First-principles data

Al3CuRu2 [Amm2] | hybrid DFT (HSE06) | volume of the conventional unit cell (12 atoms) 161.4 Å³ | volume per atom 13.45 Å³
AuIn2 [R3m] | DFT-PBE | volume of the conventional unit cell (hexagonal axes) 226.7 Å³ | number of atoms in the cell 9
Sc2Ru3Pt [R-3m] | SevenNet-0 (machine-learned potential) | volume of the conventional unit cell (hexagonal axes, Z = 3) 303.6 Å³
MgRhCuZn [Pmmm] | optB86b-vdW | volume of the conventional unit cell (4 atoms) 55.38 Å³
MnPt5 [Cmmm] | DFT (r2SCAN) | volume of the conventional unit cell (12 atoms) 181.2 Å³
HfNbSe4 [P2/m] | PBE+D3(BJ) | volume of the conventional unit cell (Z = 1) 133.1 Å³ | volume per atom 22.19 Å³
Al3Ni5 [P3m1] | EAM (force field) (remark: doubtful: it relaxed to a cell whose proportions differ from the given one's by over 8%) | volume of the conventional unit cell 101.8 Å³ | number of formula units Z 1
BiSbTe3 [Immm] | DFT (r2SCAN) | volume of the conventional unit cell 662.6 Å³ | number of formula units Z 4
Hg3S2Se [Imm2] | PET-OMat-S (machine-learned potential) | volume of the conventional unit cell 338.5 Å³ | number of atoms in the cell 12 | volume per atom 28.21 Å³
NbSiTi [P4/nmm] | DFT-PBEsol | volume of the conventional unit cell (6 atoms) 96.72 Å³ | volume per atom 16.12 Å³
BaK2S4Th [P2/m] | r2SCAN+rVV10 | volume of the conventional unit cell 239.8 Å³ | number of formula units Z 1 | volume per atom 29.97 Å³
C2SiZr [R3m] | DFT (LDA) | volume of the conventional unit cell (hexagonal axes, 12 atoms) 154.0 Å³